DFT results

[r²SCAN with spin–orbit coupling] hexagonal Co2TiSn [P6_3/mmc]: orbital magnetic moment of cobalt with spins along c = 0.030 Bohr magnetons, orbital moment per Co atom (M ∥ a) = 0.042 Bohr magnetons, orbital moment per Ti atom (M ∥ a) = -0.003 Bohr magnetons
[TM] tetragonal YNbO4, under 3 GPa: calculated VBM–CBM gap = 4.0 eV [measured: YNbO4 (C2/c) at ambient pressure: band gap = 4.1 eV]
[PBEsol] rhombohedral AuTaO3 [R-3c], at the lattice parameters of AgTaO3 (remark: doubtful: two programs disagree under PBEsol): lowest zone-centre optic mode frequency (negative when imaginary) = -44.08 1/cm
[r²SCAN+rVV10] Pnma CuSbS2(001)/Fm-3m PbS(111) junction: ideal work of separation (W_sep) = 0.32 J/m2, shortest distance across the interface = 3.32 Å, interface dipole potential step ΔV = 0.18 eV
[HSE06 with spin–orbit coupling] triclinic C6H8AgIN2 [P-1], conduction electrons: 900 K Seebeck coefficient when doped to 1e+18 carriers per cubic centimeter = -714 uV/K, 900 K Seebeck coefficient when doped to 1e+19 carriers per cubic centimeter = -516 uV/K, 900 K Seebeck coefficient when doped to 1e+20 carriers per cubic centimeter = -318 uV/K, 900 K Seebeck coefficient when doped to 1e+21 carriers per cubic centimeter = -125 uV/K
[r²SCAN] tetragonal MgTiIn2 [P4/mmm]: real part ε_1 of the complex permittivity for 633 nm light = 7.2, imaginary dielectric function ε_2(633 nm) = 23
[r²SCAN+U] AgNiF5 [C2/c]: bulk modulus B = 43 GPa
[r²SCAN+U] Mn5Ti(PO4)6 [P1]: volume per atom = 12 Å^3/atom
[r²SCAN] La2Pt2O7 [Fd-3m]: electron band mass = 1.20 mₑ
[r²SCAN with spin–orbit coupling] Bi2O2(SeO4) [Ccce], electrons: 900 K Seebeck coefficient when doped to 1e+18 carriers per cubic centimeter = -578 uV/K, 900 K Seebeck coefficient when doped to 1e+19 carriers per cubic centimeter = -381 uV/K, 900 K Seebeck coefficient when doped to 1e+20 carriers per cubic centimeter = -193 uV/K, 900 K Seebeck coefficient when doped to 1e+21 carriers per cubic centimeter = -51 uV/K
[r²SCAN with HSE06 band edges] orthorhombic In2SnO5 [Cmcm], Fe replacing Sn, defect formation energy minimized over growth conditions (remark: further charges may be stable): formation energy (E_F = E_g/2) = 1.06 eV
[r²SCAN] orthorhombic Sc2Pd5Sn [Pbam]: mean Bader atomic volume of scandium = 10.2 Å3, mean Bader atomic volume of palladium = 19.0 Å3, mean Bader atomic volume of tin = 18.2 Å3